DFT results

| Compound | Symmetry | Case | Functional | Result | lab value |
|---|---|---|---|---|---|
| AgPdF₆(111) slab | #2 | terminated by 0.5 F (out of AgPdF₂), with half a layer of F, half a layer of AgPdF₂, half a layer of F, 2 F, AgPdF₁.₅ (out of AgPdF₂) and 2 F beneath, from the bulk band edges | HSE06 | surface EA 8.14 eV | - |
| CuAu-ordered CuGaS2 | P-4m2 | - | WC | θD from the mean sound velocity 356.3 K | CuGaS2 (I-42d): Debye temperature 356 K (single crystal) |
| CaAgBi | #186 | electron carriers | HSE06 + SOC | peak thermoelectric power factor per relaxation time at 600 K for a thermopower magnitude of 100 μV/K or more 49 ×10¹⁰ W/(m K² s) | - |
| GeTa₃(PO₄)₆ | #146 | - | r2SCAN | convex hull distance ΔE_hull 7 meV per atom; cohesive energy 5.97 eV/atom; ρ 4.23 g cm⁻³; E_form (SOC) -2.547 eV/atom | - |
| TlCuPS₃ | #14 | electron carriers | HSE06 + SOC | Seebeck coefficient at 900 K and a carrier concentration of 1e+18 cm⁻³ -608 uV/K; Seebeck coefficient at 900 K and a carrier concentration of 1e+19 cm⁻³ -411 uV/K; Seebeck coefficient at 900 K and a carrier concentration of 1e+20 cm⁻³ -230 uV/K; Seebeck coefficient at 900 K and a carrier concentration of 1e+21 cm⁻³ -92 uV/K | - |
| NaAgZr₂F₁₁ | #2 | - | r2SCAN | effective mass of holes in the [110] direction 5.8 m_0 | - |
| Zr₂AgAuHg₄ | #38 | - | PBEsol | average DOS within approximately ±0.2 eV of the Fermi level 0.560 states/eV per atom | - |
| In₅Al₂Sb₇ | #119 | - | r²SCAN0 | theoretical band gap 1.56 eV | - |
| Au₆Ge₂Sb | #12 | - | r2SCAN | elastic tensor component C44 16.5 GPa; elastic tensor component C55 13.0 GPa; elastic tensor component C66 43.2 GPa; elastic tensor component C15 0.0 GPa; elastic tensor component C25 3.8 GPa; elastic tensor component C35 -8.7 GPa | - |
| Rh5Pd2Pt5 | C2/m | - | r2SCAN | net magnetization 0.57 μ_B/atom | - |
| CaV₂O(PO₄)₂ | #62 | - | r²SCAN+U and HSE06 | εs 9.8 | - |
| Zr6Ti2Re | C2/m | (40-3) surface | r2SCAN | surface energy 1.82 J/m^2 | - |
| KPt₄Ge₄ | #97 | - | r2SCAN | ε″ (interband, 3 eV) 16; ε″ (interband, 5 eV) 8.0 | - |
| La₂BeSb₄ | #115 | - | r²SCAN+rVV10 | E_form -0.90 eV/atom | - |
| HfZn₂Ga | #123 | - | r2SCAN | ε″ (interband, 3 eV) 20; ε″ (interband, 5 eV) 11 | - |
| TaPd9Ga2 | P4/mmm | neutral Pd vacancy (site 4 of 4), 48-atom cell, from the pure elements | PBEsol | formation energy 1.92 eV | - |